1. a-SiBaON (29.6 at.% Si, 11.5 at.% Ba, 35.3 at.% O and 23.6 at.% N): r2SCAN+rVV10 (remark: a learned potential made the glass; this method failed its lab check; its conductivities tend to be low) κ$_{AF}$(300 K) 0.690 W/m-K, heat diffusivity at 300 K 0.384 mm²/s